Calculated properties

RPA@PBEsol gives tetragonal Sc₂FePd intermetallic (P4/mmm) (remark: doubtful: it includes the strain energy of another functional's geometry) a heat of formation of -0.53 eV atom⁻¹.
PET-OMat-S (machine-learned potential) gives Hg2SnGeP4 (I-4) (on the lattice of Hg2SnSiP4) a lowest ω_opt(Γ) (< 0 if imaginary) of 34.21 cm⁻¹.
rev-vdW-DF2 gives NbTa2Mo (Fm-3m) a near-Fermi-level density of states (DOS, window half-width ≈ 0.2 eV) of 1.109 states/eV per atom, an average electron speed at the Fermi level of 5.876 10⁵ m/s, a Voigt–Reuss–Hill shear modulus of 52.76 GPa, a modulus of elasticity (Hill average) of 146.3 GPa, an elastic stiffness constant C11 of 309.7 GPa and an elastic stiffness constant C12 of 167.4 GPa.
r²SCAN predicts that hexagonal ScHfNi₄Ga₂ intermetallic (P6̄m2) has a computed electronic band gap of 0.00 eV.
r²SCAN with spin–orbit coupling predicts that p-type conduction in cubic ordered GaAs₀.₂₅P₀.₇₅ (P4̄3m) has a Seebeck coefficient S at T = 300 K and doping concentration 1e+18 cm⁻³ of 477 μV/K, a Seebeck coefficient S at T = 300 K and doping concentration 1e+19 cm⁻³ of 286 μV/K, a Seebeck coefficient S at T = 300 K and doping concentration 1e+20 cm⁻³ of 131 μV/K and a Seebeck coefficient S at T = 300 K and doping concentration 1e+21 cm⁻³ of 42 μV/K.
G₀W₀@r²SCAN predicts that Li4SeO5 (C2/c) has a computed minimum direct gap minus fundamental gap from G0W0, excluding exciton binding of 0.13 eV.
r²SCAN predicts that Ni3Ge on InP(001) has a specific interface energy γ_i of 0.68 J/m2.
EAM (force field) predicts that 4H-Ag (P63/mmc) (+2% biaxial strain in the (0001) plane, other dimensions held) has a lowest ω_opt(Γ) (< 0 if imaginary) of 52.90 cm⁻¹.
r²SCAN gives Gd2GeO4(CO3) (P-1) a net spin moment of 0.00 μB/atom.
r²SCAN+rVV10 predicts that Bi4As2S3 (P-3m1) has an incompressibility of 44 GPa.
r²SCAN predicts that orthorhombic CsZr₈Ga₂Si₄As₂ (Cmmm) has a mass per unit volume of 6.06 g/cc, a ΔE vs. competing phases of 1 meV atom⁻¹, an energy of cohesion of 5.45 eV atom⁻¹ and a DOS at the Fermi level of 0.30 per eV per atom.
r²SCAN predicts that monoclinic V₂Ni₃Pd₄ intermetallic (C2/m) has a largest magnetic moment from the spin density integrated over an atomic sphere of 0.92 μB.
r²SCAN+U gives hexagonal BaCo(CO₃)F₂ (P6₃) a computed electronic band gap of 3.93 eV.
r²SCAN+rVV10 gives monoclinic K₂Pd₂NpSe₄ (potassium palladium neptunium selenide) (C2/m) a plasma energy of 1.68 eV, a v_F,rms of 2.21 ×10⁵ m/s, an electrical resistivity times electron MFP of 40.9 ×10⁻¹⁶ Ω m², a min. plasma freq. of 0.51 eV, a largest principal plasma frequency of 2.68 eV and an electrical resistivity times electron mean free path (ρ·λ) for transport along the best axis of 16.5 ×10⁻¹⁶ Ω m².
r²SCAN predicts that Pd5InS (P4/mmm) has an incompressibility of 155 GPa.
revTPSS gives BaZnF4 (Cmc21) a heat of formation of -3.06 eV atom⁻¹.